First-principles data

Calculations on V2Ru3Pd3 [Pmmm] with r2SCAN meta-GGA yield a (ρλ)_max (worst transport axis) of 15.9 ×10⁻¹⁶ Ω m².

Calculations on Hf8C3N2 [C2/m] with r2SCAN meta-GGA yield a (ρλ)_max (worst transport axis) of 25.1 ×10⁻¹⁶ Ω m².

Calculations on Ba2PtGa [P21/m] with r2SCAN meta-GGA yield a (ρλ)_max (worst transport axis) of 38.6 ×10⁻¹⁶ Ω m².

With r2SCAN meta-GGA, we obtain for Ca2AuZn2 [C2/m] a (ρλ)_max (worst transport axis) of 33.1 ×10⁻¹⁶ Ω m².

Calculations on RaAgF6 [R-3m] with r2SCAN meta-GGA yield a (ρλ)_max (worst transport axis) of 54.4 ×10⁻¹⁶ Ω m² and a transport spin polarisation of 100 %.

With r2SCAN meta-GGA, we obtain for Ca2Pd3Ga4 [Fmmm] a (ρλ)_max (worst transport axis) of 25.0 ×10⁻¹⁶ Ω m².

Calculations on La4PtGa3 [Pmm2] with r2SCAN meta-GGA yield a (ρλ)_max (worst transport axis) of 41.0 ×10⁻¹⁶ Ω m².

With r2SCAN meta-GGA, we obtain for Rh4ZnSi2 [P4/mmm] a (ρλ)_max (worst transport axis) of 11.5 ×10⁻¹⁶ Ω m².